* Ag2Au9Ge (space group P4/mmm): r2SCAN meta-GGA resistivity times mean free path along worst axis 13.5 ×10⁻¹⁶ Ω m²
* Nb2Co2Zn (space group P4/mbm): r2SCAN meta-GGA resistivity times mean free path along worst axis 24.3 ×10⁻¹⁶ Ω m²
* Ir₃CoCa₂ (space group R-3m): r2SCAN meta-GGA resistivity times mean free path along worst axis 16.0 ×10⁻¹⁶ Ω m², spin polarisation of current 5 %
* Cu₁₁La₃ (space group Immm): r2SCAN meta-GGA resistivity times mean free path along worst axis 32.2 ×10⁻¹⁶ Ω m²